Simulation summary

compound  space group  method  conventional cell volume (hexagonal axes, 24 atoms) [Å³]
RuNi3Si4  R3  SevenNet-0 (machine-learned potential)  286.4